First-principles data

Compound & Symmetry & Functional & Result \\
\hline
cubic BaO$_{4}$Sr$_{3}$ & Pm$\bar{3}$m & rigid-ion Morse (force field) & unit cell volume 144.4 Å³; number of formula units Z 1 \\
cubic AsLi$_{3}$ & Pm$\bar{3}$m & SCAN & unit cell volume 61.21 Å³; number of atoms in the cell 4; volume per atom 15.30 Å³ \\
Sr3P2 & Ia-3 & DFT-r2SCAN & unit cell volume (Z = 16) 2889 Å³ \\
orthorhombic Ca$_{7}$Cu$_{17}$O$_{24}$ & Pmm2 & r²SCAN+U & unit cell volume (Z = 1) 565.0 Å³ \\